With r2SCAN meta-GGA, we obtain for TiNb5Co6 in No. 71 a local magnetic moment on Ti of -0.07 μ_B.
Calculations on HgFe(SCN)4 in No. 82 with r2SCAN meta-GGA yield a local magnetic moment on Fe of 3.22 μ_B.
Calculations on TaNbS4 in No. 187 with r2SCAN+rVV10 yield a local magnetic moment on Ta of 0.32 μ_B and a local magnetic moment on Nb of 0.44 μ_B.
Calculations on Fe3Ir in No. 123 with r2SCAN meta-GGA yield a local magnetic moment on Ir of 0.81 μ_B.
Calculations on Nb2CrMn3 in R-3m with r2SCAN meta-GGA yield a local magnetic moment on Nb of -0.29 μ_B, a local magnetic moment on Cr of -1.82 μ_B and a local magnetic moment on Mn of 2.45 μ_B.
With r2SCAN+rVV10, we obtain for Y6MnSb2 in No. 189 a local magnetic moment on Mn of -3.86 μ_B.
Calculations on In2Rh2O7 in No. 227 with r2SCAN meta-GGA yield a local magnetic moment on Rh of 0.53 μ_B.
With r2SCAN+U, we obtain for Fr2AgNiF6 in No. 139 a local magnetic moment on Ag of -0.48 μ_B and a local magnetic moment on Ni of 1.63 μ_B.
Calculations on CdInVCl6 in No. 5 with r2SCAN+U+rVV10 yield a local magnetic moment on V of 1.78 μ_B.
Calculations on Li4MnPtO6 in No. 5 with r2SCAN+U yield a local magnetic moment on Mn of 2.66 μ_B.
With r2SCAN+U+rVV10, we obtain for NaCrBr4 in C2/m a local magnetic moment on Cr of 2.92 μ_B.
Calculations on Li2TlMnCl8 in P-1 with r2SCAN+U yield a local magnetic moment on Mn of 3.81 μ_B.